DFT results

Crystal	Space group	Functional	Result
intermetallic PtPd6Ag	#123	r2SCAN	unit cell volume (8 atoms) 122.1 Å³
palladium copper antimonide (PdCuSb4)	#123	TM	volume of the conventional unit cell (6 atoms) 137.3 Å³
Pb2Si6C5Ge3	#156	GFN1-xTB (tight binding)	volume of the conventional unit cell 267.2 Å³; number of formula units Z 1
aluminum chromium sulfide (Al2CrS4)	#87	r²SCAN+rVV10	unit cell volume (Z = 2) 295.3 Å³
NbVMo2B4	Amm2	r2SCAN	cell volume (Z = 2) 164.2 Å³; volume per atom 10.26 Å³
zirconium germanide (Zr5Ge2)	#15	r2SCAN	cell volume 590.8 Å³; number of atoms in the cell 28; volume per atom 21.10 Å³
intermetallic Y3Mg5	#65	r2SCAN	unit cell volume 423.2 Å³; number of atoms in the cell 16; volume per atom 26.45 Å³
ZrVS2	Pmma	SevenNet-l3i5 (machine-learned potential)	unit cell volume 126.4 Å³; number of formula units Z 2
RbCs3N6Br2	#75	PBEsol	conventional cell volume 311.3 Å³; number of formula units Z 1; volume per atom 25.94 Å³
ordered Ga0.8Al0.2P0.6Sb0.4	#8	PBE	volume of the conventional unit cell (20 atoms) 482.4 Å³
cesium rubidium palladium selenide (CsRbPdSe2)	#44	r2SCAN	volume of the conventional unit cell (Z = 2) 312.9 Å³
manganese chromium sulfide (MnCr2S4)	#186	HSE06	volume of the conventional unit cell 511.6 Å³; number of atoms in the cell 28
Ga2In4N3As3	#156	PBEsol	cell volume V (Z = 1) 236.5 Å³
zinc blende SiGe	-	LDA	volume of the conventional unit cell 164.7 Å³; number of formula units Z 4
TeO3	#167	PET-OMat-S (machine-learned potential)	cell volume (hexagonal axes, 24 atoms) 291.7 Å³
Zr2Sn	I4/mcm	PBEsol	cell volume V 266.3 Å³; number of atoms in the cell 12
Ti5Ge3	P63/mcm	PBEsol	unit cell volume (Z = 2) 250.9 Å³
Al4In2P3As3	#156	r2SCAN	unit cell volume (12 atoms) 280.8 Å³; volume per atom 23.40 Å³
intermetallic Th7Co3	#186	r²SCAN+rVV10	unit cell volume (Z = 2) 496.2 Å³; volume per atom 24.81 Å³
HfSiO4	P21	MACE-MPA-0 (machine-learned potential)	volume of the unit cell 125.3 Å³; number of atoms in the cell 12; volume per atom 10.44 Å³
CaCuSF	P4/nmm	HSE06	volume of the unit cell 122.2 Å³; number of atoms in the cell 8
SnCs2Br3ClI2	#42	PBEsol	volume of the conventional unit cell (Z = 4) 1345 Å³
yttrium chromium oxide (Y2CrO6)	#134	r2SCAN	unit cell volume 243.4 Å³; number of atoms in the cell 18; volume per atom 13.52 Å³
Na2Al2SiGe	P4mm	PBE	unit-cell volume 128.0 Å³; number of formula units Z 1